First-principles data

compound	space group	functional	remark	result
SrNiF5	P2_1/c, #14	r2SCAN+U	-	conventional cell volume 356.4 Å³; number of formula units Z 4; volume per atom 12.73 Å³
BaSr2S3	Immm, #71	PBEsol	-	conventional cell volume (Z = 2) 357.5 Å³; volume per atom 29.80 Å³
Li4Cr3Mo5O16	Cm	r2SCAN+U	-	volume of the unit cell 597.0 Å³; number of atoms in the cell 56
K3Dy2YO6	C2/m, #12	r²SCAN	-	unit-cell volume 384.0 Å³; number of formula units Z 2
KNiPt4Si3	Cmcm	r²SCAN	-	volume of the unit cell 603.7 Å³; number of formula units Z 4
TiRhCoGa	F-43m	SevenNet-0 (machine-learned potential)	not the ground state	conventional cell volume 218.9 Å³; number of formula units Z 4
Cu4GaAsO8	I-4m2, #119	r²SCAN	-	conventional cell volume (28 atoms) 305.4 Å³
Sc8As3Se4	C2/m	r²SCAN	-	unit cell volume (30 atoms) 635.1 Å³
BeGa2O4	Fd-3m	PBE	-	unit cell volume 520.2 Å³; number of atoms in the cell 56
Li4AlGa3O8	C2	PBE	-	conventional cell volume (32 atoms) 364.3 Å³; volume per atom 11.38 Å³
Li2NiVO4	Cm, #8	r²SCAN	-	volume of the conventional unit cell (16 atoms) 136.0 Å³
Sr2NbZrO6	P4/mmm	AM05	-	conventional cell volume 136.3 Å³; number of formula units Z 1
MnRhPtIn	F-43m, #216	r2SCAN-L	-	conventional cell volume (16 atoms) 256.5 Å³
Ti2RhCuAl2	P-6m2	TM	-	unit cell volume (Z = 1) 87.03 Å³; volume per atom 14.50 Å³
LaTiSbO6	P312, #149	r²SCAN	-	cell volume (9 atoms) 122.7 Å³
TiTaC2	P6_3/mmc, #194	r²SCAN	-	conventional cell volume (16 atoms) 170.1 Å³